Simulation summary

r2SCAN+rVV10 predicts that K3Ba2PaSe6 (space group C2/m) has an energy above hull of 0.0 meV/atom, a cohesive energy of 4.41 eV/atom, a density of 4.55 g/cm³ and a formation energy with spin-orbit coupling of -1.891 eV/atom.
BEEF-vdW predicts that NiPd3Sb6Sn2 (space group R-3, #148) has a formation energy of -0.2 eV per atom.
r2SCAN+rVV10 gives La2Ni2Se5 (space group C2, #5) a density of 6.62 g/cm³, an energy above competing phases of 65 meV/atom, a cohesive energy of 4.94 eV/atom and a states at Fermi level of 0.24 per eV per atom.
r2SCAN+rVV10 gives F-43m CdSe(110) grown on Fm-3m K2S(110) a work of separation of 0.63 J/m², a shortest distance across of 2.52 Å and an interface dipole of 2.09 eV.
r²SCAN predicts that Au5Ga2Al2 (space group P-1) has a unscreened plasma energy of free electrons of 5.71 eV, a least unscreened plasma energy over polarisations of 5.19 eV, a lowest plasmon of 12.56 eV, a plasmonic quality −ε1/ε2 at 633 nm of 0.47, a sunlight absorbed by an opaque piece of 29 % and a daylight through a 10 nm film of 18 %.
r²SCAN predicts that Fe3Ge (space group Pm-3m, #221) has a density of 8.13 g/cm³, an energy above competing phases of -18 meV/atom, a cohesive energy of 4.54 eV/atom and a states at Fermi level of 0.35 per eV per atom.
r2SCAN+rVV10 predicts that a random alloy of Nb0.5Ta0.5S2 (space group P63/mmc) has a mean sizes of spin moments in atomic spheres (Nb) of 0.29 μB and a mean sizes of spin moments in atomic spheres (Ta) of 0.19 μB.
r²SCAN gives boron nitride (BN) (space group F-43m, #216) a mean on site force constant (B) of 529 N/m and a mean on site force constant (N) of 616 N/m.